Q: What does r2SCAN+rVV10 give for hcp titanium(10-10) surface?
A: The γ_surf is 2.45 J m⁻².
Measurements on Ti (P63/mmc) find a mean surface energy of 1.7 J/m².

Q: What does r2SCAN+rVV10 give for triclinic C14H12CdN8S2 (P-1)?
A: The me* (22° from [1−10]) is 3.3 m₀ and the me* (10° from [110]) is 9.2 m₀.

Q: What does r2SCAN give for monoclinic gallium phosphate (GaPO4) (C2/m)?
A: The formation enthalpy is -2.00 eV per atom.
In experiments on GaPO4 (trigonal, P3121), the formation enthalpy is -1413 kJ/mol.

Q: What does HSE06 give for tetragonal HgTl2Cl2 (I4/mmm)?
A: The calculated smallest valence-to-conduction band gap at the same k-point is 3.258 eV.

Q: What does r2SCAN+rVV10 give for Tl2CS3 (C2/c)?
A: The Tl 6s orbital occupancy per atom is 1.9, the Tl 6s-band center vs. VBM (occupied states) is -4.06 eV, the Tl 6p orbital occupancy per atom is 1.0, the C 2p orbital occupancy per atom is 3.1, the S 3p orbital occupancy per atom is 4.3 and the S 3p-band center vs. VBM (occupied states) is -2.57 eV.

Q: What does HSE06 with spin–orbit coupling give for electron carriers in monoclinic sodium disilicate (Na2Si2O5) (P21/c)?
A: The Seebeck coefficient (1e+18 cm⁻³ doping, 600 K) is -494 μV K⁻¹, the Seebeck coefficient (1e+19 cm⁻³ doping, 600 K) is -299 μV K⁻¹ and the Seebeck coefficient (1e+20 cm⁻³ doping, 600 K) is -126 μV K⁻¹.

Q: What does r2SCAN with HSE06 band edges give for V_Cd in tetragonal Mg2HgCdS4 (I-42m) (at the defect's most favorable μ limit) (remark: further charges may be stable)?
A: The E_form (EF at midgap) is 2.15 eV.

Q: What does r2SCAN give for Ir2S3 (R-3c) (at 600 K)?
A: The κL is 14 W/m-K, the lattice thermal conductivity without isotope scattering is 15 W/m-K, the polycrystalline lattice thermal conductivity (100 nm grain size) is 8.5 W/m-K, the phonon thermal diffusivity is 5.9 mm²/s, the heat capacity at constant volume (Cv) is 2.42 MJ/(m³ K) and the mode-heat-capacity-weighted average anharmonic linewidth as a percentage of frequency is 0.65.

Task: estimate the PBEsol result for Mn7CuN2 (P4/mmm) (remark: doubtful: the cell isn't fully relaxed).
Answer: mean atomic volume 10.1 A^3/atom

Task: estimate the r2SCAN+rVV10 result for a film of orthorhombic BaCu2Se2(001) on orthorhombic YF3(010).
Answer: W_sep 0.45 J m⁻², closest atomic contact across the interface 2.64 angstrom and dipole-induced potential shift at the interface -0.58 eV

Task: estimate the r2SCAN result for GaAlAsP (R3m) (remark: signs depend on the cell's orientation).
Answer: piezoelectric matrix element e15 (stress-charge form) -0.07 C m⁻², piezoelectric matrix element e22 (stress-charge form) -0.10 C m⁻², piezoelectric matrix element e31 (stress-charge form) -0.07 C m⁻² and piezoelectric matrix element e33 (stress-charge form) 0.12 C m⁻²

Q: What does r2SCAN+U give for the (011) surface of Gd3MoO7 (P212121) (ending in half a plane of O over 2 O, O, 3 O, 2 Gd, Gd2Mo2, 2 Gd, 3 O, O, 2 O, 2 O and O, from the bulk band edges)?
A: The surface EA is 3.60 eV.

Q: What does r2SCAN give for monoclinic Cs2ZnO2 (P21/c)?
A: The average Bader volume of Cs is 35.1 Å^3, the average Bader volume of Zn is 13.3 Å^3 and the average Bader volume of O is 17.7 Å^3.

Task: estimate the r2SCAN with spin–orbit coupling result for orthorhombic Na2P3 (Fmmm).
Answer: valence-band spin splitting 0.00 meV, valence-band spin-splitting coefficient α 0.00 eV Å, conduction-band spin splitting 0.00 meV and conduction-band spin-splitting constant α 0.00 eV Å

Task: estimate the r2SCAN result for tetragonal Rh4BeSi2 (P4/mmm).
Answer: DOS at the Fermi level 0.28 per eV per atom

Task: estimate the r2SCAN result for AgCuCdSiS4 (I-4).
Answer: electron Fröhlich parameter αe 0.499, binding energy of the electron polaron 16 meV, electron polaron mass 0.23 m₀, hole–LO-phonon Fröhlich coupling αh 1.05, binding energy of the hole polaron 33 meV and polaron mass for holes 1.3 m₀